Calculated properties

Calculations on BaSF6 (space group C2, #5) with DFT-r2SCAN yield a strongest Raman line of 457 cm-1, a strongest Raman line percent of area of 17, a strongest Raman line efficiency of 52 ×10⁻⁹ per cm per sr, a total Raman efficiency of 310 ×10⁻⁹ per cm per sr and a mean electronic permittivity of 2.43.